Hf6In5Sb in Cmmm was studied in r2SCAN, where its N_5d(EF) of Hf in states/(eV·Hf atom) equals 0.73, its N_5s(EF) of In in states/(eV·In atom) equals 0.035, its N_5p(EF) of In in states/(eV·In atom) equals 0.16, its N_5s(EF) of Sb in states/(eV·Sb atom) equals 0.049 and its N_5p(EF) of Sb in states/(eV·Sb atom) equals 0.18.
tetragonal MnPd9Ag2 in P4/mmm was studied in r2SCAN, where its elastic stiffness constant C11 equals 196 GPa, its elastic stiffness constant C12 equals 146 GPa, its elastic stiffness constant C13 equals 142 GPa, its elastic stiffness constant C33 equals 196 GPa, its elastic stiffness constant C44 equals 75.8 GPa and its elastic stiffness constant C66 equals 77.6 GPa.
trigonal MgZn4Te5 in P3m1 was studied in r2SCAN+rVV10 and r2SCAN, where its conduction-band Fröhlich electron–phonon coupling constant equals 0.300, its electron polaron binding energy Ep equals 8.1 meV, its electron polaron effective mass equals 0.14 m₀, its Fröhlich polaron coupling constant for holes equals 0.844 and its hole-polaron binding energy Eb equals 23 meV.
Within CHGNet 0.3.0 (machine-learned potential), monoclinic Ga3P2Sb in Cm (on the lattice of Ga3As2Sb) is found to have a lowest optical phonon frequency at Γ (imaginary shown as negative) of 42.49 1/cm.
monoclinic LaPd2Sn2 in P21/m was studied in r2SCAN, where its product of resistivity and electron mean free path along the least favourable axis equals 23.7 ×10⁻¹⁶ Ω m².
orthorhombic Ba4Zn3In in Pmm2 was studied in r2SCAN, where its zz component of the In electric-field-gradient tensor in its principal axis system equals 9.57 ×10²¹ V/m², its EFG asymmetry (In) equals 0.40, its modulus of the indium nuclear quadrupole coupling e²Qq/h equals 179 MHz and its highest NQR transition frequency for In equals 29.4 MHz.
orthorhombic MgSeO4 in Cmcm was studied in HSE06+BSE, where its EB of the lowest-lying direct exciton equals 1.438 eV, its EX (lowest bright state) equals 3.942 eV and its n(589 nm) with excitonic effects equals 1.807.
Within HSE06, La2SiO5 in P21/c is found to have a calculated Eg of 6.2 eV. As measured, it has an optical gap of 4.94 eV (undoped, indirect-allowed Tauc plot, diffuse reflectance).
GeV2O6 in P-1 was studied in HSE06 (remark: without scattering by spins), where its lattice contribution to the a-axis thermal conductivity at 300 K (HSE06 + BTE) equals 18.82 W/m·K, its lattice thermal conductivity κb at 300 K from HSE06 BTE calculations equals 9.02 W/m·K, its lattice thermal cond. κ_latt ∥ c (T = 300 K, HSE06, Boltzmann eq.) equals 10.63 W/m·K, its average isotopically pure lattice thermal conductivity at 300 K (BTE, HSE06) equals 12.84 W/m·K and its κL along the highest-κL direction (BTE, HSE06, 300 K) equals 19.21 W/m·K.
tetragonal Mg14ZnIn in P4/mmm was studied in r2SCAN (remark: metallic, and in good metals electrons carry most of the heat), where its carrier thermal conductivity at 300 K according to the Wiedemann–Franz law equals 120 W/m·K, its K/G equals 2.11, its longitudinal acoustic velocity equals 5.26 km/s, its shear-wave speed cs equals 2.83 km/s, its average elastic wave velocity vm equals 3.16 km/s, its TD equals 337 K and its minimum phonon thermal conductivity equals 0.78 W/m·K.
triclinic Cu4S2Cl5 in P-1 was studied in r2SCAN, where its elastic stiffness constant C44 equals 11.7 GPa, its elastic stiffness constant C55 equals 13.1 GPa, its elastic stiffness constant C66 equals 4.1 GPa, its elastic stiffness constant C14 equals 4.2 GPa, its elastic stiffness constant C15 equals 4.6 GPa and its elastic stiffness constant C16 equals 3.3 GPa.
tetragonal Zr3Al2 in P4/mbm was studied in r2SCAN, where its perceptual lightness L* equals 71, its a* equals 0.00, its b* equals -1 and its C*ab equals 1.
orthorhombic RbAsO2 in Pbcm was studied in r2SCAN, where its convex hull distance ΔE_hull equals 0.0 meV per atom, its cohesion energy equals 3.97 eV per atom and its density ρ equals 4.01 g cm⁻³.
Within r2SCAN, the (010) facet of triclinic SrRh2(P2O7)2 in P-1 (a half layer of SrRh termination above O) is found to have an E_surf of 1.2 J/m2.
Within r2SCAN, Zr3Ag2In4 in C2/m is found to have a N_4d(EF) of Zr in states/(eV·Zr atom) of 0.88, a N_4d(EF) of Ag in states/(eV·Ag atom) of 0.063, a N_5s(EF) of In in states/(eV·In atom) of 0.011 and a N_5p(EF) of In in states/(eV·In atom) of 0.17.
Within r2SCAN, rhombohedral Eu2BN2Br in R-3m (at 300 K) is found to have a κL along a in a single 100 nm grain of 4.4 W/m·K, a lattice contribution to the thermal conductivity along b within one grain of size 100 nm of 4.4 W/m·K and a grain-interior phonon thermal conductivity parallel to c at 100 nm grain size of 1.9 W/m·K.
Within r2SCAN, monoclinic Sr3Mg2Au4 in C2/m is found to have a bulk modulus of 47 GPa.
Within r2SCAN, the (221) facet of orthorhombic SmNbB4 in Cmmm is found to have a WF of 3.7 eV.
Within SOGGA11, a neutral Ti-on-Ta antisite defect in trigonal TiTaSi in P31m (27-atom cell, from the pure elements) (remark: doubtful: it includes the strain energy of another functional's geometry) is found to have a defect formation energy of -0.5 eV.
Within r2SCAN, a Cd–P defect pair (Cd_Ga–P_N) in GaN (remark: Cd_Ga–P_N can rearrange into a lower defect) is found to have an association energy (energy cost of separating the pair) for (Cd_Ga-P_N) (q = 0) formed from Cd_Ga (q = 0) + P_N (q = 0) of 0.46 eV and an association energy (energy cost of separating the pair) for (Cd_Ga-P_N) (q = -1) formed from Cd_Ga (q = -1) + P_N (q = 0) of -0.19 eV.
monoclinic SrAg3Sb2 in C2/m was studied in HSE06, where its calculated SOC-corrected band gap equals 0.00 eV.
Within r2SCAN, orthorhombic Mg14NbSb in Amm2 is found to have a cell volume per atom of 22 A^3/atom.
Within HSE06 with spin–orbit coupling, holes in potassium dawsonite (KAl(CO3)(OH)2) is found to have a max. power factor/τ (T = 300 K) of 6.9 ×10¹⁰ W/(m K² s), a max. power factor/τ (T = 600 K) of 10 ×10¹⁰ W/(m K² s) and a max. power factor/τ (T = 900 K) of 9.9 ×10¹⁰ W/(m K² s).
tetragonal Ca2MgCu4Ga3 in P-4m2 was studied in r2SCAN, where its unscreened Drude plasma energy equals 5.56 eV, its lowest principal unscreened plasma frequency equals 4.34 eV, its lowest plasmon excitation energy equals 12.38 eV, its −ε′/ε″ (633 nm) equals 1.4, its absorptance averaged over the solar spectrum in the opaque limit equals 25 % and its luminous transmittance T_lum for a 10 nm thin film equals 37 %.